crystal, symmetry, system, theory, remark, static dielectric constant, measured
garnet-type Ga3O12Pr3Sc2, -, -, r2SCAN, -, 14, -
Li5Nb5O24W3, "P1, No. 1", -, r2SCAN, -, 37, -
Mo2Se3Te, "P3m1, No. 156", "+1% biaxial strain in the (0001) plane, other dimensions held", PBE+D3(BJ), doubtful, 16, -
DyLiO6Ti2, "Pmn21, No. 31", -, r2SCAN, -, 44, -
ClNa, -, +3% uniaxial strain along [111], PBEsol, -, 6, "unstrained ClNa (halite, Fm-3m): static permittivity 5.9 (at 1 MHz)"
rock-salt BaS, "Fm-3m, No. 225", -2.4% biaxial strain in the (110) plane, PBE+D3, -, 14, unstrained BaS (Fm-3m): static permittivity 11.3
LaO3Sc, "P3m1, No. 156", on the lattice of LaYO3, PBEsol, -, 30, unstrained LaO3Sc (Pnma): static permittivity 30 (298 K)
Al2GaInN12Sc8, "P-1, No. 2", -1.5% biaxial strain in the (001) plane, r2SCAN, doubtful, 38, -